AlB6N6Sb [Fmm2]; GFN1-xTB (tight binding); cell volume (Z = 4) 601.3 Å³
TiTaCr [Cmcm]; r2SCAN; cell volume 376.8 Å³; number of atoms in the cell 24